Computed values

DFT-PBE predicts that B2 TiCo (remark: doubtful) has a volume of the unit cell (Z = 1) of 26.22 Å³ and a volume per atom of 13.11 Å³.

optB88-vdW predicts that LaAu2B2 (I4/mmm) has a unit cell volume (Z = 2) of 163.1 Å³.

r2SCAN+D3(BJ) gives CdZn3Te2S2 (Amm2) a unit-cell volume of 397.8 Å³ and a number of formula units Z of 2.

PET-OMat-S (machine-learned potential) gives cubic Br6 Cr1 Cs2 (No. 225) a unit cell volume (Z = 4) of 1319 Å³.

DFT-PBEsol predicts that monoclinic As4 Mg1 (No. 14) has a volume of the conventional unit cell of 229.7 Å³ and a number of formula units Z of 2.

GFN1-xTB (tight binding) predicts that RhPt8 (I4/mmm) has a unit cell volume of 307.3 Å³ and a number of atoms in the cell of 18.

r2SCAN+U gives CaTi2O(PO4)2 (Pnma) a cell volume of 692.7 Å³, a number of atoms in the cell of 56 and a volume per atom of 12.37 Å³.

r2SCANh gives Mo2O3 (Pbcn) a unit cell volume of 212.0 Å³ and a number of formula units Z of 4.

DFT (LDA) gives orthorhombic Mg1 S3 Zn2 (No. 31) a unit cell volume of 240.5 Å³ and a number of formula units Z of 2.

PET-OMat-S (machine-learned potential) gives monoclinic ordered Sn₀.₂₅Ge₀.₇₅Se₀.₅Te₀.₅ (No. 8) a unit cell volume (16 atoms) of 438.2 Å³.

DFT (r2SCAN) predicts that orthorhombic Al1 Pt1 Y1 (No. 62) has a conventional cell volume (12 atoms) of 235.3 Å³.

hybrid DFT (HSE06) predicts that Hf2Nb2WC5 (R3m) has a unit cell volume (hexagonal axes) of 341.1 Å³ and a number of formula units Z of 3.

hybrid DFT (HSE06) gives tetragonal Ga1 In4 N5 (No. 87) a unit cell volume of 238.3 Å³ and a number of formula units Z of 2.

PBE+D3(BJ) gives rhombohedral ordered MoS₁.₅Se₀.₅ (No. 160) a cell volume V (hexagonal axes, 18 atoms) of 320.0 Å³.

DFT-PBE predicts that tetragonal As1 Ca2 Rb1 Se1 (No. 119) has a unit cell volume of 411.4 Å³, a number of atoms in the cell of 10 and a volume per atom of 41.14 Å³.

DFT (r2SCAN) predicts that trigonal Nb1 Ni2 Ti1 Zn2 (No. 164) has a cell volume of 80.53 Å³ and a number of formula units Z of 1.

r2SCAN+SOC gives CaIrO3 (P6322) a conventional cell volume (Z = 2) of 135.5 Å³.

hybrid DFT (HSE06) predicts that triclinic B7 Ga24 N32 Nb1 (No. 1) has a conventional cell volume (Z = 1) of 672.0 Å³.

r2SCAN+rVV10 gives rhombohedral C₁₂H₃₆GaI₃O₆S₆ (No. 148) a cell volume (hexagonal axes, 192 atoms) of 2198 Å³ and a volume per atom of 11.45 Å³.

r2SCAN+rVV10 gives tetragonal Ag6 Te4 Tl1 (No. 139) a unit cell volume of 566.3 Å³ and a number of formula units Z of 2.

MACE-MPA-0+D3(BJ) (machine-learned potential) predicts that trigonal H6 Na2 O6 Pt1 (No. 147) has a unit cell volume (15 atoms) of 133.7 Å³.

r2SCAN+rVV10 gives monoclinic Nb2 O7 Zr1 (No. 14) a unit cell volume of 977.6 Å³, a number of formula units Z of 8 and a volume per atom of 12.22 Å³.

hybrid DFT (HSE06) gives ZrNb3N4 (Pm-3m) a volume of the conventional unit cell of 86.61 Å³ and a number of atoms in the cell of 8.

HSEsol predicts that DyCuGe (P63mc) has a conventional cell volume (Z = 2) of 109.3 Å³.